With r2SCAN+SOC, we obtain for CdZn2Se3 (space group No. 9) a relaxation-time-normalized electrical conductivity of the undoped crystal at 900 K of 0.00069 ×10¹⁸ per Ω m s.
With DFT-r2SCAN, we obtain for kukharenkoite-(La) (Ba2La(CO3)3F) (at 300 K) a 50% quantile of the κL-weighted phonon frequency distribution for a 100 nm grain size of 53 cm⁻¹.